formula  symmetry  case  theory  frequency ω at which the normalized cumulative κL reaches 50% [cm-1]  frequency ω at which the normalized cumulative κL reaches 90% [cm-1]
PdSnS  Pca21  at 600 K  r2SCAN  48  91
ZrOSe  No. 198  300 K  r2SCAN  63  141
Co(SO4)F  P-1  at 600 K  r²SCAN+U  78  332
K3Ag3As2  No. 166  300 K  r²SCAN+rVV10  34  118
potassium cuprate(III)  No. 63  600 K  r2SCAN  138  359
InGa3N4  P3m1  at 300 K  r2SCAN  99  197
Y4SnTe4  No. 12  600 K  r²SCAN+rVV10  41  101
Nd2HfS5  No. 62  600 K  r2SCAN  45  114